Task: estimate the DFT-r2SCAN result for Sr₂RuTcO₆ (Cmcm, orthorhombic).
Answer: conventional cell volume 490.4 Å³ and number of atoms in the cell 40

Q: What does rVV10 give for HfS2 (Pa-3)?
A: The cell volume is 253.3 Å³, the number of atoms in the cell is 12 and the volume per atom is 21.11 Å³.

Q: What does DFT-r2SCAN give for tetragonal TlInTe₂?
A: The volume of the unit cell (Z = 4) is 545.8 Å³.

Task: estimate the HSEsol result for Ba₂₄In₁₅AsP₃₂ (P1, triclinic).
Answer: unit cell volume 2103 Å³ and number of formula units Z 1

Task: estimate the DFT-r2SCAN result for Cu₄AuAl (C2/m, monoclinic).
Answer: unit cell volume 155.4 Å³ and number of atoms in the cell 12

Task: estimate the r2SCAN+rVV10 result for Hg₄SiO₄ (C2/c, monoclinic).
Answer: cell volume V (36 atoms) 594.0 Å³ and volume per atom 16.50 Å³

Q: What does DFT-r2SCAN give for NaAg₇Cd₄Ge₄S₁₆ (P1, triclinic)?
A: The volume of the conventional unit cell is 743.0 Å³ and the number of atoms in the cell is 32.

Q: What does rigid-ion Morse (force field) give for Mg₂GeTiO₆ (P4/mmm, tetragonal)?
A: The conventional cell volume is 105.9 Å³, the number of formula units Z is 1 and the volume per atom is 10.59 Å³.

Q: What does DFT-PBEsol give for B2 AlSb?
A: The volume of the unit cell is 43.36 Å³, the number of formula units Z is 1 and the volume per atom is 21.68 Å³.

Task: estimate the DFT-PBEsol result for La3SO3 (R-3).
Answer: cell volume (hexagonal axes) 856.5 Å³ and number of formula units Z 6

Q: What does PET-OMAD-S (machine-learned potential) give for Sc₃O (P6₃22, hexagonal)?
A: The cell volume V is 137.2 Å³ and the number of formula units Z is 2.

Task: estimate the DFT-HSE06 result for Sr₄Ir₄CdInSi₂ (I4mm, tetragonal).
Answer: unit cell volume 588.9 Å³ and number of atoms in the cell 24